According to HSE06, orthorhombic SrNb₈O₁₄ in Pbam, #55 has a theoretical min. direct gap of 0.92 eV and a theoretical band gap in the presence of spin-orbit coupling of 0.92 eV.
According to r2SCAN, Sr3Pd2O6 in C2/c (at 600 K) has a frequency ω at which the normalized cumulative κL of 100 nm grains reaches 50% of 69 1/cm and a frequency ω at which the normalized cumulative κL of 100 nm grains reaches 90% of 190 1/cm.
According to r2SCAN, ScZn3 in Fm-3m has an average Bader charge of Sc of 1.41 e and an average Bader charge of Zn of -0.47 e.
According to r2SCAN with spin–orbit coupling, rhombohedral Cu₃ScS₃ in R-3, #148 (remark: The undoped crystal's own electrons and holes change the coefficient by 10 μV/K or more up to 10¹⁸ per cm³ at 900 K, and the second set's often at heavier doping and lower temperature too. Those values hang on the gap, and on giving electrons and holes the same relaxation time. r2SCAN usually makes a gap too narrow. HSE06 gives these bands a gap of 1.95 eV) has an a-axis electrical conductivity per relaxation time σ/τ of the undoped material at 600 K of 0.00013 ×10¹⁸ per Ω m s, an a-axis electrical conductivity per relaxation time σ/τ of the undoped material at 900 K of 0.011 ×10¹⁸ per Ω m s, a ratio of c-axis electrical conductivity to relaxation time at 600 K without doping of 0.00012 ×10¹⁸ per Ω m s and a ratio of c-axis electrical conductivity to relaxation time at 900 K without doping of 0.010 ×10¹⁸ per Ω m s.
According to r2SCAN, tetragonal Hf₅In₃ in P4/mmm, #123 has a DOS at the Fermi level of 0.77 per eV per atom.
At the r2SCAN with spin–orbit coupling level, positive charge carriers (holes) in tetragonal SrGa₂Te₄ in I422, #97 (remark: The undoped crystal's own electrons and holes change the coefficient by 10 μV/K or more up to 10¹⁸ per cm³ at 600 K and up to 10¹⁹ at 900 K, and the second set's often at heavier doping and lower temperature too. Those values, of which some even have their sign reversed, hang on the gap, and on giving electrons and holes the same relaxation time. r2SCAN usually makes a gap too narrow. HSE06 gives these bands a gap of 0.71 eV) shows a maximum S²σ/τ at 300 K of 6.1 ×10¹⁰ W/(m K² s), a maximum S²σ/τ at 600 K of 19 ×10¹⁰ W/(m K² s) and a maximum S²σ/τ at 900 K of 33 ×10¹⁰ W/(m K² s).
At the r2SCAN level, NaNbS2 in P63/mmc (at 300 K) shows a median speed of heat-carrying phonons along the highest-κ direction of 2.8 km/s and a median relaxation time τ of the heat carriers in the direction of maximum thermal conductivity of 11 ps.
At the r2SCAN with HSE06 band edges level, a vacant F site in rhombohedral ThNF in R-3m, #166 shows a 0–0 transition energy for hole capture starting from charge state 0 of 2.01 eV.
According to r2SCAN+rVV10, tetragonal Cs₄CdZnSn₂ in P4₂/m, #84 has a mean atomic volume of 45.0 Å³/atom.
At the r2SCAN level, orthorhombic Ta₅Ru₆Ga in Immm, #71 shows an interband part of Im ε(ω) at a photon energy of 3 eV of 25 and an interband part of Im ε(ω) at a photon energy of 5 eV of 16.
At the r2SCAN+U level, monoclinic CuCr₃(PO₄)₄ in Pm, #6 shows a θCW of 24 K.
According to r2SCAN, tetragonal Ca₂Rh₄Ga₃Sn in P-4m2, #115 has a Sn 5s orbital occupancy per atom of 1.3, a centre of gravity of the occupied Sn 5s states with respect to the Fermi energy of -8.05 eV, a Sn 5p orbital occupancy per atom of 2.6 and a centre of gravity of the occupied Sn 5p states with respect to the Fermi energy of -3.54 eV.
According to HSE06 with spin–orbit coupling, positive charge carriers (holes) in monoclinic SnBS₃ in P2₁/c, #14 has a thermopower at 600 K for a doping level of 1e+18 cm⁻³ of 732 μV K⁻¹, a thermopower at 600 K for a doping level of 1e+19 cm⁻³ of 534 μV K⁻¹, a thermopower at 600 K for a doping level of 1e+20 cm⁻³ of 337 μV K⁻¹ and a thermopower at 600 K for a doping level of 1e+21 cm⁻³ of 146 μV K⁻¹.
According to r2SCAN+rVV10 with HSE06 band edges, Se-site Sb in orthorhombic GeAsSe in Pnna, #52 (in the growth that favours it most) has a formation energy (charge +1, Fermi level at VBM) of 0.50 eV, a formation energy (charge 0, Fermi level at VBM) of 1.05 eV and a formation energy (charge -1, Fermi level at VBM) of 2.39 eV.
At the r2SCAN level, tetragonal MnPt in P4/mmm, #123 shows a max. atomic moment of 4.04 μ_B, a saturation magnetization of 0.00 T, a magnitude of the spin polarization at the Fermi level of 0.00 % and an energy by which FM order is favored over the best competing order of -184.8 meV per magnetic atom. Experimentally, it has an ordered moment of 4.3 μB (for Mn, atomically ordered).
At the r2SCAN level, tetragonal Ti₂TaAg in P4/mmm, #123 shows a worst-axis ρ0λ of 27.3 ×10⁻¹⁶ Ω m².
At the PET-MAD-S 1.6 (machine-learned potential) level, orthorhombic BaCa₅Sr₃Mg₃ in Cmm2, #35 shows a heat of formation of -0.01 eV/atom.
According to r2SCAN, a (110) slab of orthorhombic VH in Cccm, #66 has a vacuum work function of 4.46 eV.
At the r2SCAN level, tetragonal La₂Pd₅Ga in I4mm, #107 shows a colour parameter L* of 75, an a* of 2, a b* value of 7 and a chroma C* of 7.
At the r2SCAN level, cubic Er₄Ir₇Ga₆ in Im-3m, #229 shows a crystal density of 14.07 g/cc, a formation energy with respect to competing phases of -20 meV per atom and an electronic density of states at the Fermi level N(EF) of 0.43 per eV per atom.
According to r2SCAN+U, orthorhombic MnAl₂AsO₈ in Cmmm, #65 (at 300 K) has a lattice thermal conductivity κL in the a direction of 30 W/(m·K), a lattice thermal conductivity along the b axis of 24 W/(m·K) and a c-axis phonon thermal conductivity kph of 43 W/(m·K).
According to r2SCAN+U+rVV10, CoAl2Cl8 in C2/c has a bulk-to-shear modulus ratio of 1.71, a speed of longitudinal sound waves of 3.08 km/s, a speed of sound (transverse waves) of 1.76 km/s, an average sound velocity of 1.96 km/s, a Debye temperature of 200 K and a κ_min of 0.43 W/(m·K).
According to HSE06, the calcium 2p3/2 core state in tetragonal BaCaAl in I4mm, #107 has an EB referred to the Fermi level of 345.34 eV.
At the MACE-MPA-0 (machine-learned potential) level, MnCo2Al3 in P4/mmm shows a lowest zone-center optical phonon frequency (negative if imaginary) of 144.0 1/cm.